DFT results

Hf3N4 in C2/m was studied in r2SCAN with spin–orbit coupling (remark: The undoped crystal's own electrons and holes change the coefficient by 10 μV/K or more up to 10¹⁸ per cm³ at 900 K, and the second set's often at heavier doping and lower temperature too. Those values hang on the gap, and on giving electrons and holes the same relaxation time. r2SCAN usually makes a gap too narrow. HSE06 gives these bands a gap of 1.88 eV), where its undoped thermopower at 900 K with ∇T along the direction of best electrical conduction equals -413 μV K⁻¹, its Seebeck coefficient α without doping (second most conductive axis, T = 900 K) equals 152 μV K⁻¹ and its zero-doping Seebeck coefficient at 900 K in the third most conductive principal direction equals 260 μV K⁻¹.
Within r2SCAN+rVV10, Ba11GaSb9 in Iba2 is found to have a principal EFG component Vzz at the Ga site of 1.81 ×10²¹ V/m², a Ga quadrupolar asymmetry parameter ηQ of 0.90, a Ga quadrupolar coupling magnitude of 7.47 MHz and a max. NQR freq. (Ga) of 4.21 MHz.
A (100)-oriented film of Al2Hf3 (≈11 Å thick, Al → Sn substitution at the outermost Al sites) was studied in hybrid DFT (HSE06), where its mean density of states in a window of roughly ±0.2 eV centred on EF equals 0.556 states/eV per atom.
The (111) face of Ni2Sc in #227 (terminated by half a plane of Ni over Sc) was studied in DFT (r2SCAN), where its vertical relaxation of surface nickel (negative towards the centre of the slab) equals -0.12 Å.
Within HSE06 with spin–orbit coupling, conduction-band electrons in pyrite-type silicon diarsenide in #205 is found to have a peak τ-scaled power factor σS²/τ at 900 K of 0.048 ×10¹⁰ W/(m K² s).
InZr2Sc8 in #12 was studied in DFT (r2SCAN), where its number of interstitial electrons per formula unit equals 0.17.
AgZrHf in #129 was studied in SCAN, where its mean density of states in a window of roughly ±0.2 eV centred on EF equals 0.471 states/eV per atom.
Within DFT (r2SCAN), Al5AuS8 in #216 is found to have an incompressibility of 96 GPa.
Within DFT (r2SCAN), In2Ti5Si2 in #64 is found to have a principal EFG component Vzz at the In site of 13.6 ×10²¹ V/m², an In quadrupolar asymmetry parameter ηQ of 0.28, an In quadrupolar coupling magnitude of 254 MHz, a max. NQR freq. (In) of 42.1 MHz, a principal EFG component Vzz at the Si site of 1.16 ×10²¹ V/m² and a Si quadrupolar asymmetry parameter ηQ of 0.40.
Within r2SCAN+rVV10, MoO2ICl in #9 is found to have an energy above the convex hull of 22 meV/atom, a cohesive energy (E_coh) of 4.35 eV/atom, a density of 4.25 g/cm^3 and a formation enthalpy with spin-orbit coupling of -1.455 eV/atom.
CaNi(CO3)2 in R-3 (at 600 K) was studied in r2SCAN+U, where its frequency at 50% cumulative lattice thermal conductivity for 100 nm grains equals 93 cm-1 and its frequency at 90% cumulative lattice thermal conductivity for 100 nm grains equals 226 cm-1.
Within DFT-PBEsol, Ga4PAsSb2 in #8 (+2.25% [001]/[010] shear strain) is found to have an E_strain of 1.444 meV/atom and a shear stress component of 0.835 GPa.
PdMnAs in #62 was studied in DFT (r2SCAN), where its plasma energy equals 2.91 eV, its r.m.s. Fermi speed equals 4.47 ×10⁵ m/s, its ρ0λ product equals 28.8 ×10⁻¹⁶ Ω m², its minimum plasma frequency equals 2.56 eV, its Drude plasma energy (maximum over directions) equals 3.26 eV and its product of resistivity and electron mean free path along the most favourable axis equals 23.3 ×10⁻¹⁶ Ω m².
Within optPBE-vdW, In6NP4As in #156 is found to have a minimum optical phonon frequency ω_min at the Γ point (imaginary modes negative) of 32.46 cm-1.
FeCa2O3Br in #129 was studied in DFT (r2SCAN), where its TN equals 412 K, its T_MFA equals 916 K, its TCW equals -844 K, its magnon bandwidth W equals 103 meV and its largest spin-wave velocity equals 42 km/s.
Sn3CdO4 in #38 ((001) in-plane biaxial strain of +1%) was studied in rVV10, where its minimum optical phonon frequency ω_min at the Γ point (imaginary modes negative) equals 65.54 cm-1.